DFT results

When a tetragonal FeSi$_{2}$Ti$_{2}$(100) slab [P4/mbm] (12.0 Å film) is calculated with r2SCAN (remark: doubtful), the work function φ is 4.02 eV.
We ran r2SCAN on a hexagonal Cu$_{3}$Pd$_{2}$Sr(10-11) slab [P6/mmm] (terminated by Cu over Pd) and found that its work function φ is 4.08 eV.
We ran r2SCAN on a hexagonal Ac$_{2}$CuGa$_{3}$(20-21) slab [P6/mmm] and found that its work function φ is 3.30 eV.
When a tetragonal InPd$_{6}$Ti(001) slab [P4/mmm] (terminated by PdIn over 2 Pd) is calculated with r2SCAN, the work function φ is 4.09 eV.
We ran HSE06 on a tetragonal AlSiTa$_{4}$(100) slab [I422] (12.4 Å film) and found that its work function φ is 3.71 eV.
We ran r2SCAN on a (100)-oriented surface of monoclinic trivanadium tetrasulfide (V$_{3}$S$_{4}$) [C2/m] (terminated by a half-occupied layer of V over S) and found that its work function φ is 3.28 eV.
When a rhombohedral ordered Ba$_{0.5}$Sr$_{0.5}$Pb$_{3}$(10-14) slab [R-3m] is calculated with r2SCAN, the work function φ is 3.33 eV.
When a hexagonal Ir$_{2}$Mg$_{3}$PdY$_{3}$(11-20) slab [P-62m] (terminated by a half-occupied layer of Mg over 2 Y) is calculated with r2SCAN, the work function φ is 2.88 eV.
When a tetragonal AgLaY$_{4}$(101) slab [P4/mmm] (10.4 Å film) is calculated with mBEEF, the work function φ is 3.00 eV.
We ran r2SCAN on a tetragonal Al$_{8}$Cr$_{4}$Nd(110) slab [I4/mmm] (terminated by 2 Cr over 2 Al) and found that its work function φ is 4.07 eV.
We ran PBEsol on the (010) surface of LiSbS [P21/m] (10.9 Å film) and found that its work function φ is 4.27 eV.
We ran vdW-DF3-opt2 on the (001) surface of Nb3Te2 [I4/mmm] and found that its work function φ is 4.08 eV.
We ran r2SCAN on a hexagonal CuGe$_{2}$Mg$_{3}$Y$_{3}$(10-10) slab [P-62m] (12.4 Å film) and found that its work function φ is 3.00 eV.
When the (110) surface of Zr3PdZn2 [P4/mmm] (9.4 Å film) is calculated with HISS, the work function φ is 4.19 eV.
When the (100) surface of Sm2RhCu [P21/m] is calculated with r2SCAN, the work function φ is 2.65 eV.
When a (10-10) surface slab of Ga$_{2}$VZr$_{6}$ (about 13 Å thick (on the ordered crystal's own axes), with In for the outermost Ga) is calculated with LDA, the work function φ is 4.16 eV.